r2SCAN meta-GGA predicts that Fe1 Pd1 Sb2 Zr2 [I4̄2d] has a number of electrons in occupied 5s states per Sb atom of 1.5, an occupied Sb 5s band centre relative to the VBM of -10.13 eV, a number of electrons in occupied 5p states per Sb atom of 3.7 and an occupied Sb 5p band centre relative to the VBM of -3.47 eV.

SevenNet-0 (machine-learned potential) predicts that Ru4 Sc3 W1 [P4/mmm] has a bulk modulus B of 192 GPa.